Computed values

## Ba3Pb2SbO9 in P-1, 121Sb Mössbauer spectrum
r2SCAN results
Sb Mössbauer shift δ (w.r.t. InSb): 6.47 mm/s
Sb quadrupole coupling constant: -0.36 mm/s

## La5ZnSi3 in P-62m
r2SCAN results
average QTAIM charge of La: 1.20 e
average QTAIM charge of Zn: -0.60 e
average QTAIM charge of Si: -1.80 e

## MgGe2O5 in P-1, native O interstitial (O(i))
r²SCAN with HSE06 band edges results
double acceptor level (2-/1-) above E_v: 3.31 eV
double acceptor level (2-/1-) below E_c: 1.36 eV

## BaAu2SnTe4 in I222
r2SCAN results
remark: without LO-TO splitting
highest phonon wavenumber at q = 0 (without LO–TO splitting): 184 1/cm

## NbCrSi in P-62m
r2SCAN results
4d-projected electron count per Nb site in the occupied bands: 4.4
occupied Nb 4d band center relative to the Fermi level: -2.63 eV
3d-projected electron count per Cr site in the occupied bands: 5.1
occupied Cr 3d band center relative to the Fermi level: -2.27 eV
3p-projected electron count per Si site in the occupied bands: 3.0
occupied Si 3p band center relative to the Fermi level: -3.74 eV

## MgNiCoF6 in P-31c
r²SCAN+U and HSE06 results
high-frequency dielectric constant ε_∞: 2.29
ionic dielectric constant ε_ion: 3.10
optical refractive index: 1.51
optical anisotropy Δn: 0.024
optical reflectivity at photon energies below E_g: 0.042
electronic part of the polarisability (α_el): 7.10 Å³ per formula unit

## α-cobalt(II) metavanadate
r²SCAN+U results
r.m.s. amplitude of vibration of oxygen parallel to the a axis at 298 K: 0.096 Å
rms displacement u_rms of O along [010] at T = 298 K: 0.089 Å
298 K rms displacement ⟨u_c²⟩^(1/2) of oxygen atoms: 0.092 Å

## CuHg2InS4 in Pmn2_1, holes
r²SCAN + SOC results
remark: The undoped crystal's own electrons and holes change the coefficient by 10 μV/K or more up to 10¹⁹ per cm³ at 300 K, up to 10²⁰ at 600 K and up to 10²⁰ at 900 K, and the second set's often at heavier doping and lower temperature too. Those values, of which some even have their sign reversed, hang on the gap, and on giving electrons and holes the same relaxation time. r2SCAN usually makes a gap too narrow. HSE06 gives these bands a gap of 0.73 eV
thermoelectric power at room temperature and a carrier density of 1e+18 cm⁻³: -72 μV/K
thermoelectric power at room temperature and a carrier density of 1e+19 cm⁻³: 102 μV/K
thermoelectric power at room temperature and a carrier density of 1e+20 cm⁻³: 193 μV/K
thermoelectric power at room temperature and a carrier density of 1e+21 cm⁻³: 73 μV/K

## BaLa2PtO5 in P4/mbm, (1 0 1) slab, La termination above 2 O
r2SCAN results
outward displacement of the outermost La atoms relative to the slab centre: -0.18 Å

## gold monoselenide in C2/m
r2SCAN results
mass density: 9.15 g/cm3
decomposition energy (negative if stable): -91 meV/atom
cohesive energy (E_coh): 3.09 eV per atom

## Sc3Cu2Ga7 in R-3m
r2SCAN results
E_f: -0.45 eV per atom

## Sr2PdPt4Ga3 in P-4m2
r2SCAN results
4d-projected electron count per Pd site in the occupied bands: 9.4
occupied Pd 4d band center relative to the Fermi level: -2.71 eV
5d-projected electron count per Pt site in the occupied bands: 9.1
occupied Pt 5d band center relative to the Fermi level: -3.49 eV
4s-projected electron count per Ga site in the occupied bands: 1.4
occupied Ga 4s band center relative to the Fermi level: -6.82 eV

## Mo(110)/Ta-ended Ta2N(0001)
r²SCAN+rVV10 results
ideal work of separation: 6.36 J m-2
adhesion energy W_ad (capped at twice the metal's surface energy): 6.36 J m-2
Young's contact angle: 27.6 degrees
interfacial distance: 2.25 Å

## tungstia in P2_1/c
LDA results
CBM effective mass: 0.47 mₑ

## Ti3Mo in Fm-3m
r2SCAN results
interband ε_2 at 0.5 eV: 28
interband ε_2 at 0.75 eV: 16
interband ε_2 at 1 eV: 22
interband ε_2 at 1.25 eV: 30
interband ε_2 at 1.5 eV: 26
interband ε_2 at 2 eV: 18

## Ca3Rh6P5 in Pmmn
r2SCAN results
4d-projected electron count per Rh site in the occupied bands: 8.4
occupied Rh 4d band center relative to the Fermi level: -3.37 eV
3p-projected electron count per P site in the occupied bands: 3.7
occupied P 3p band center relative to the Fermi level: -4.71 eV